DFT results

DFT-PBE run on BiZrSc (I4/mmm) finished: net magnetic moment = 0.00 μB per formula unit
r2SCAN+U run on tetragonal zircon BiVO4 (I41/amd) finished: net magnetic moment = 0.00 μB per formula unit
DFT-PBEsol run on TiNbO4 (P4/mmm) (remark: another spin order may be lower) finished: net magnetic moment = 0.99 μB per formula unit
DFT (r2SCAN) run on Ti3InH (R-3m) (remark: the magnetic order is undecided) finished: net magnetic moment = 0.44 μB per formula unit
DFT (r2SCAN) run on Ti9C2N4 (P-3c1) finished: net magnetic moment = 0.00 μB per formula unit
r2SCAN+rVV10 run on IrMgAs2Se6 (C2/m) finished: net magnetic moment = 0.00 μB per formula unit
DFT-PBEsol run on CuMnLa2Si4 (Amm2) (remark: another spin order may be lower) finished: net magnetic moment = 2.36 μB per formula unit
DFT (r2SCAN) run on LuZr5Ge4 (Amm2) finished: net magnetic moment = 1.16 μB per formula unit